Computed values

Calculations on NaSeO4 (P-1) with PBEsol yield a volume of the conventional unit cell (12 atoms) of 172.8 Å³.
Calculations on RbAsSe$_2$ (Pbcm, orthorhombic) with r²SCAN+rVV10 yield a cell volume (Z = 4) of 497.3 Å³.
Calculations on Cd2AsCl (P3m1) with SevenNet-0 (machine-learned potential) yield a unit cell volume (Z = 1) of 124.9 Å³ and a volume per atom of 31.22 Å³.
With r²SCAN+rVV10, we obtain for Na2In2Se3S (C2) a conventional cell volume of 454.6 Å³, a number of formula units Z of 2 and a volume per atom of 28.41 Å³.
With optB88-vdW, we obtain for rock-salt EuO a unit cell volume of 128.1 Å³ and a number of atoms in the cell of 8.
Calculations on Ir2Co4PtGeSi4 (I4mm) with PBEsol yield a conventional cell volume of 286.1 Å³ and a number of atoms in the cell of 24.
Calculations on MoVSiGe (Pmm2, orthorhombic) with HSE06 (remark: doubtful: it relaxed to a cell whose proportions differ from the given one's by over 8%) yield a cell volume V (Z = 2) of 114.9 Å³.
With LDA, we obtain for ReSSe (P$\bar{3}$m1, trigonal) a volume of the conventional unit cell of 105.2 Å³, a number of atoms in the cell of 6 and a volume per atom of 17.53 Å³.
With r2SCAN, we obtain for ordered SnSe$_{0.25}$S$_{0.75}$ (Cm, monoclinic) a conventional cell volume (16 atoms) of 503.5 Å³.
Calculations on PbSnSi$_2$CGe$_3$ (Cm, monoclinic) with PET-MAD-S 1.6 (machine-learned potential) yield a volume of the conventional unit cell of 352.4 Å³ and a number of atoms in the cell of 16.
With PBE, we obtain for ordered Mg$_{0.5}$Zn$_{0.5}$O (P$\bar{4}$m2, tetragonal) a volume of the conventional unit cell (4 atoms) of 48.99 Å³ and a volume per atom of 12.25 Å³.
With SevenNet-0 (machine-learned potential), we obtain for the gallium indium aluminum nitride GaIn$_3$AlN$_5$ (R3m, rhombohedral) a volume of the unit cell (hexagonal axes) of 422.1 Å³ and a number of formula units Z of 3.